Calculated properties

| Formula | Symmetry | Case | Method | Remark | Result | lab value |
|---|---|---|---|---|---|---|
| Li$_{2}$TlAs | Fm$\bar{3}$m, #225 | - | mTASK | - | calculated band gap 0.64 eV | - |
| SrCaO2 | P4/mmm | - | r2SCAN | - | gap slope with pressure -7.0 meV/GPa; calculated gap slope with log volume 0.72 eV; calculated least direct gap slope with log volume 0.72 eV; hydrostatic bulk modulus 103 GPa | - |
| InP | - | - | SCAN | - | elastic constant C33 98.9 GPa; elastic constant C44 47.6 GPa; elastic constant C66 47.6 GPa | C44 = 45.6 GPa (298 K) |
| Be$_{2}$GeSiP$_{4}$ | I$\bar{4}$, #82 | (101)-oriented surface | r2SCAN | - | surface energy 1.22 J/m² | - |
| NaAlGeO$_{4}$ | I$\bar{4}$, #82 | (123)-oriented surface | r2SCAN | perhaps lowered by a distortion | surface energy 1.26 J/m² | - |
| KOsF$_{6}$ | R$\bar{3}$, #148 | - | DD-r2SCANH | - | onset of strong absorption (10 per μm) 9.857 eV; reflectance at 589 nm 3.251 %; refractive index at 589 nm 1.440; extinction coefficient at 589 nm 0.000; refractive index at 193 nm 1.514; extinction coefficient at 193 nm 0.000 | - |
| ZnMnTeSe | R3m, #160 | - | r2SCAN+rVV10 | - | distance to the next valence band of its spin 0.01 eV | - |
| cubic In$_{2}$O$_{3}$ | - | fluorine–carbon complex (F$_\text{i}$–C$_\text{O}$) | HSE06 | C_O–F_i(+3) can rearrange into a lower defect; C_O–F_i(+3) may not be converged; C_O–F_i(+2) can rearrange into a lower defect | transition level above valence band (+3/+2) 2.25 eV; transition level below conduction band (+3/+2) 0.35 eV | - |
| BaCa$_{2}$CoF$_{8}$ | P2/m, #10 | - | r2SCAN+U | - | distance to the next valence band of its spin 0.08 eV | - |
| YRhSn | P$\bar{6}$2m, #189 | - | PBEsol+SOC | - | superconducting gap 0.15 meV; gap spread 200 %; London penetration depth 78 nm; coherence length 320 nm; Sommerfeld coefficient with phonon enhancement 6.7 mJ/(K² mol of formula units); states of both spins at Fermi level 0.61 per eV per atom | - |
| Li2O2 | C2/m | self-trapped hole | r2SCAN | - | trapping energy 0.99 eV; level above valence band 2.42 eV; distortion energy 1.43 eV; hopping barrier 0.39 eV | - |
| Mg$_{2}$Ag$_{2}$Au$_{5}$ | P$\bar{1}$, #2 | - | r2SCAN | - | energy of formation -0.30 eV per atom | - |
| SiP$_{2}$O$_{7}$ | P6$_{3}$/m, #176 | - | r2SCAN | - | shear modulus 74.3 GPa; Young's modulus 177 GPa; Poisson ratio 0.19; density 2.89 g/cm³; hydrostatic bulk modulus 85.0 GPa; universal anisotropy index 1.1 | SiP2O7 (AIII, monoclinic, P21/c): density = 3.046 g/cm³ (single crystal, X-ray density, X-ray diffraction) |
| tetragonal ZrOS | P4/nmm, #129 | - | HSE06 | - | calculated least direct gap 1.66 eV | - |
| PbCu$_{6}$O$_{2}$(SeO$_{3}$)$_{2}$Cl$_{5}$ | C2/m, #12 | - | r2SCAN+U+rVV10 | - | energy of formation -0.91 eV per atom | - |
| Li$_{2}$NiGe$_{2}$ | Pbam, #55 | spin-restricted | r2SCAN | - | volume 15.3 Å³ per atom | - |
| HfSeS | P3m1, #156 | - | r2SCAN+rVV10 and r2SCAN | - | elastic constant (C11) 139 GPa; elastic constant (C12) 27.0 GPa; elastic constant (C13) 8.5 GPa; elastic constant (C33) 36.4 GPa; elastic constant (C44) 10.4 GPa; elastic constant (C14) -3.1 GPa | - |
| Sr$_{5}$Bi$_{3}$Br | P6$_{3}$/mcm, #193 | - | r2SCAN+rVV10 | - | quadrupole coupling size (Br) 14.3 MHz; highest NQR line (Br) 7.13 MHz | - |
| TmIr | Pm$\bar{3}$m, #221 | - | r2SCAN | - | unscreened plasma energy of free electrons 4.43 eV; lowest plasmon 11.98 eV; plasmonic quality −ε1/ε2 at 633 nm 1.1; sunlight absorbed by an opaque piece 34 %; daylight through a 10 nm film 45 %; mean interband ε2 from 800 to 2500 nm 55 | - |
| LaAc$_{2}$ThBi$_{4}$ | P2/m, #10 | - | r2SCAN+rVV10 | - | absorption of a small sphere in water (400 to 700 nm) 9.6 μm²/μm³; absorption of a small sphere in water (700 to 1350 nm) 2.6 μm²/μm³ | - |
| NpCoGe | P$\bar{1}$, #2 | - | r2SCAN | - | electrons per atom (filled shells, Np 6d) 2.6; band centre from the Fermi level (filled shells, Np 6d) -2.56 eV; electrons per atom (filled shells, Np 5f) 4.1; band centre from the Fermi level (filled shells, Np 5f) -0.97 eV; electrons per atom (filled shells, Co 3d) 7.8; band centre from the Fermi level (filled shells, Co 3d) -2.22 eV | - |
| Mg$_{3}$PdPt$_{2}$Ga$_{3}$ | P$\bar{6}$2m, #189 | - | r2SCAN | - | volume 16.3 Å³ per atom | - |
| BeCaO$_{2}$ | I$\bar{4}$2d, #122 | - | r2SCAN | - | median energy of the optical transitions 10.16 eV | - |
| Ti$_{4}$MnRu$_{3}$ | P4/mmm, #123 | - | r2SCAN+DMFT at 600 K with a fixed double counting | - | magnetic ions' share of the states at the poorer edge of the gap by DMFT, taken as 0 if there is no gap or a wide band sets it 0.00 % | - |